Simulation summary

Formula  Symmetry  Case  Functional  Remark  Result
tetragonal GaMg2AgTe4  I-42m  magnesium-on-gallium antisite (Mg_Ga)  r²SCAN+rVV10 with HSE06 band edges  -  number of unpaired spins in charge state 0 1; number of unpaired spins in charge state -1 0.00
monoclinic La2SiO5  C2/c  aluminum at the silicon position (Al_Si)  r²SCAN with HSE06 band edges  -  number of unpaired spins in charge state +1 0.00; number of unpaired spins in charge state 0 1; number of unpaired spins in charge state -1 0.00
monoclinic SnBa5Te6  C2/m  indium at the tin position (In_Sn)  r²SCAN+rVV10 with HSE06 band edges  -  number of unpaired spins in charge state +1 0.00; number of unpaired spins in charge state 0 1; number of unpaired spins in charge state -1 0.00
CsSbH2Cl8  P-1  interstitial Sb  r²SCAN+rVV10 with HSE06 band edges  further charges may be stable  number of unpaired spins in charge state +3 0.00; number of unpaired spins in charge state +2 1; number of unpaired spins in charge state +1 0.00; number of unpaired spins in charge state 0 1; number of unpaired spins in charge state -1 0.00
monoclinic AuAsO4  C2/c  germanium at the arsenic position (Ge_As)  r²SCAN with HSE06 band edges  further charges may be stable  number of unpaired spins in charge state 0 1; number of unpaired spins in charge state -1 0.00
α-V2Mg2O7  -  lithium at the magnesium position (Li_Mg), atomic position 4e: 0.31, 0.11, 0.18  r²SCAN with HSE06 band edges  -  number of unpaired spins in charge state +1 0.00; number of unpaired spins in charge state 0 1; number of unpaired spins in charge state -1 0.00
AgCoO2  P63/mmc  interstitial Ag  r²SCAN with HSE06 band edges  further charges may be stable  number of unpaired spins in charge state +1 0.00; number of unpaired spins in charge state 0 1
BeGeN2  I-42d  Sb on Ge's site  r²SCAN with HSE06 band edges  further charges may be stable  number of unpaired spins in charge state +1 0.00; number of unpaired spins in charge state 0 1
tetragonal Al3AgAs2Se2  P-4m2  selenium-on-aluminum antisite (Se_Al), 1d site at (0, 0, 0.5)  r²SCAN with HSE06 band edges  -  number of unpaired spins in charge state +1 0.00; number of unpaired spins in charge state 0 1; number of unpaired spins in charge state -1 0.00
triclinic Nb2Li8O9  P-1  fluorine at the oxygen position (F_O), on the 2i (0.02, 0.36, 0.86) site  r²SCAN with HSE06 band edges  further charges may be stable  number of unpaired spins in charge state +1 0.00; number of unpaired spins in charge state 0 1
RbIO4  I41/a  interstitial H  r²SCAN with HSE06 band edges  -  number of unpaired spins in charge state +1 0.00; number of unpaired spins in charge state 0 1; number of unpaired spins in charge state -1 0.00
Ca2LaNbO6  Pc  La vacancy  r²SCAN with HSE06 band edges  -  number of unpaired spins in charge state +2 1; number of unpaired spins in charge state +1 0.00; number of unpaired spins in charge state 0 1; number of unpaired spins in charge state -1 0.00; number of unpaired spins in charge state -3 0.00
orthorhombic TaLaO4  Cmc2_1  europium at the lanthanum position (Eu_La)  r²SCAN with HSE06 band edges  The perfect crystal gains by a distortion that a defect or a carrier set off in another calculation, so it is probably unstable at 0 K, and these numbers are for the undistorted form  number of unpaired spins in charge state 0 6; number of unpaired spins in charge state -1 7
Sr2ZnS3  Pnma  S on Zn's site  r²SCAN with HSE06 band edges  further charges may be stable  number of unpaired spins in charge state +2 0.00; number of unpaired spins in charge state 0 0.00; number of unpaired spins in charge state -1 1; number of unpaired spins in charge state -2 0.00
cubic Sr2NF  Fd-3m  native strontium interstitial (Sr_i)  r²SCAN with HSE06 band edges  further charges may be stable  number of unpaired spins in charge state +2 0.00; number of unpaired spins in charge state +1 1
monoclinic ordered CuGa0.5Al0.5SeS  C2  interstitial hydrogen (H_i)  r²SCAN with HSE06 band edges  -  number of unpaired spins in charge state +1 0.00; number of unpaired spins in charge state 0 1; number of unpaired spins in charge state -1 0.00